Calculated properties

RhNi3Ag2 (P1, #1) was studied in r2SCAN meta-GGA (remark: doubtful), where its unit-cell volume equals 80.76 Å³ and its number of atoms in the cell equals 6.
Cd6S5Se (C2/m, #12) was studied in PET-OMAD-S (machine-learned potential), where its unit cell volume equals 483.7 Å³ and its number of atoms in the cell equals 24.
Cs2ZnSnTe4 (I-42m, #121) was studied in r²SCAN+rVV10, where its cell volume V equals 603.5 Å³, its number of formula units Z equals 2 and its volume per atom equals 37.72 Å³.
Zr2Mn3Sn (P63/mmc, #194) was studied in r2SCAN meta-GGA, where its unit cell volume (12 atoms) equals 220.8 Å³.